Simulation summary

non-crystalline Al0.7Zr0.24Si0.06O0.66N0.66 by r²SCAN+rVV10 (remark: a learned potential made the glass; this method failed its lab check; its conductivities tend to be low) → 100 K thermal conductivity by the Allen-Feldman (AF) method 0.464 W/mK, 150 K thermal conductivity by the Allen-Feldman (AF) method 0.722 W/mK, 200 K thermal conductivity by the Allen-Feldman (AF) method 0.921 W/mK, 250 K thermal conductivity by the Allen-Feldman (AF) method 1.07 W/mK, 400 K thermal conductivity by the Allen-Feldman (AF) method 1.32 W/mK, 500 K thermal conductivity by the Allen-Feldman (AF) method 1.40 W/mK